Simulation summary

DFT-r2SCAN run on InGaAlSb3 (space group P3m1) finished: unit-cell volume (6 atoms) = 187.1 Å³
DFT-r2SCAN run on Y2GeO2 (space group I4/mmm, #139) finished: unit-cell volume = 189.3 Å³, number of atoms in the cell = 10, volume per atom = 18.93 Å³
r2SCAN+rVV10 run on PtSCl2 (space group P-1, #2) finished: unit-cell volume = 181.5 Å³, number of formula units Z = 2
DFT-r2SCAN run on HfCoSi3 (hafnium cobalt silicide) (space group Cmmm, #65) finished: unit-cell volume = 291.9 Å³, number of formula units Z = 4
DFT-r2SCAN run on Ba-Ru-Zn-In compound BaRuZn2In (space group P4/mmm, #123) finished: unit-cell volume = 124.3 Å³, number of atoms in the cell = 5, volume per atom = 24.86 Å³
DFT-r2SCAN run on Ti2Ta2C3 (space group C2/m) finished: unit-cell volume = 167.0 Å³, number of formula units Z = 2
DFT-r2SCAN run on LiTiRuGe (lithium titanium ruthenium germanide) (space group F-43m, #216) finished: unit-cell volume = 219.0 Å³, number of atoms in the cell = 16
r2SCAN+rVV10 run on Sr7Mg5Cd12As16 (space group P-3m1) finished: unit-cell volume (40 atoms) = 994.8 Å³